Simulation summary

| Formula | Symmetry | Case | Theory | Remark | Energy cost of the most favourable interchange of two atoms of different species [eV] |
|---|---|---|---|---|---|
| ZnInAsTe | #160 | - | r2SCAN meta-GGA | - | 0.34 |
| LaCuTe2 | #62 | - | r2SCAN+rVV10 | - | 0.64 |
| Li2Mg2W2O9 | #165 | elements: metals | r2SCAN meta-GGA | - | -0.09 |
| ScSn2 | #141 | - | r2SCAN meta-GGA | - | 2.17 |
| Fe2MoAl | #225 | - | r2SCAN meta-GGA | - | 0.88 |
| Cu8Sn | #139 | - | r2SCAN meta-GGA | - | -0.04 |
| Ca2Ge | Pnma | elements: metals | r2SCAN meta-GGA | another defect is cheaper | 5.07 |
| RaMg2As2 | #164 | elements: metals | r2SCAN meta-GGA | - | 3.33 |
| tetragonal TlInSe2 | - | - | HSE06 hybrid DFT | - | 1.53 |
| CuNbTe2 | #11 | - | r2SCAN meta-GGA | another defect is cheaper | 2.29 |
| half-Heusler ZrIrAs | #216 | elements: metals | r2SCAN meta-GGA | - | 4.11 |
| ThMn2Co3 | #191 | - | r2SCAN meta-GGA | - | -0.05 |